DFT results

Within perturbation theory for the dielectric response (r²SCAN), PdNbSbO$_{5}$ in #6 is found to have an electronic dielectric constant used for the polaron calculation of 6.78.